Calculated properties

* KCuAl₂Se₄ (I4̄, No. 82): r²SCAN unit cell volume (16 atoms) 402.2 Å³
* Ba2TeH2 (I4/mmm): r²SCAN cell volume (10 atoms) 269.6 Å³
* NaBBr4 (Cmcm): PBEsol cell volume V (24 atoms) 723.7 Å³, volume per atom 30.16 Å³
* W₅Nb₃ (R32, No. 155): AM05 cell volume (hexagonal axes) 396.5 Å³, number of formula units Z 3
* Ca₃BBiO₃ (P6₃/mmc, No. 194): r²SCAN volume of the unit cell (Z = 2) 297.6 Å³, volume per atom 18.60 Å³
* HfMoP (P6̄2m, No. 189): HSE06 unit cell volume (Z = 3) 139.4 Å³
* chalcopyrite BeSiAs₂: r²SCAN cell volume V (16 atoms) 303.5 Å³, volume per atom 18.97 Å³
* AgCu₆O₈ (Fm3̄m, No. 225): r²SCAN cell volume (60 atoms) 761.4 Å³, volume per atom 12.69 Å³
* SiO₂ (P3₁21, No. 152): LDA unit cell volume 110.9 Å³, number of atoms in the cell 9
* SnTaS₂Se₂ (P3m1, No. 156): PBE+D3(BJ) volume of the conventional unit cell (6 atoms) 128.6 Å³, volume per atom 21.44 Å³
* KNa2P3O9 (P-1): r²SCAN volume of the conventional unit cell 397.8 Å³, number of formula units Z 2
* stannite Cu2CdSnS4 (I-42m): LDA unit-cell volume 323.5 Å³, number of atoms in the cell 16